* rhombohedral Pd3 Te4 V1 (#160): r²SCAN+rVV10 energy above the hull (EAH) 138 meV per atom, cohesive energy 3.85 eV/atom, N(EF) 0.43 per eV per atom, unrenormalised electronic heat capacity coefficient 8.08 mJ/(mol K²), calculated density 6.90 g cm⁻³, formation energy E_f calculated with spin–orbit coupling (SOC) -0.300 eV/atom
* VNi4Pt4 (I4/mmm): DFT (r2SCAN) energy above the hull (EAH) 5 meV per atom, cohesive energy 5.40 eV/atom, N(EF) 0.72 per eV per atom, unrenormalised electronic heat capacity coefficient 15.30 mJ/(mol K²), calculated density 15.2 g cm⁻³, formation energy E_f calculated with spin–orbit coupling (SOC) -0.277 eV/atom
* hexagonal BN: r²SCAN+rVV10 heat capacity at constant volume (50 K) 1.4 J/(mol K), heat capacity at constant volume (100 K) 4.8 J/(mol K), heat capacity at constant volume (200 K) 12.2 J/(mol K), heat capacity at constant volume (298 K) 19.4 J/(mol K), heat capacity at constant volume (600 K) 35.0 J/(mol K), heat capacity at constant volume (1000 K) 43.2 J/(mol K) [measured: heat capacity = 19.4 J/(mol K) (hexagonal, ceramic, 298 K)]
* monoclinic Ge3 Pd1 Y1 (#10): DFT (r2SCAN) energy above the hull (EAH) 46 meV per atom, cohesive energy 4.57 eV/atom, N(EF) 0.26 per eV per atom, unrenormalised electronic heat capacity coefficient 3.05 mJ/(mol K²), calculated density 7.02 g cm⁻³
* tetragonal Fe1 Ge2 Ti2 (#127): DFT (r2SCAN) energy above the hull (EAH) 72 meV per atom, cohesive energy 4.86 eV/atom, N(EF) 0.40 per eV per atom, unrenormalised electronic heat capacity coefficient 4.75 mJ/(mol K²), calculated density 6.56 g cm⁻³
* rhombohedral Al1 P1 Si1 (#160): DFT-PBEsol lowest zone-center optical phonon frequency (negative if imaginary) 87.00 cm-1, average linear CTE at 300 K 2.961 ×10⁻⁶ K⁻¹, average Grüneisen parameter at 300 K 0.466, Cp(300 K) 61.53 J/(mol K), entropy at 298.15 K 61.77 J/(mol K)
* hexagonal Te2 Ti1 (#194): PBEsol+DMFT linear specific heat coefficient γ 2.508 mJ/(mol K²)
* monoclinic Cu1 Ga1 Ti4 Zn6 (#13), m/n superlattice, m = 2, n = 2: PBEsol+DMFT linear specific heat coefficient γ 67.20 mJ/(mol K²)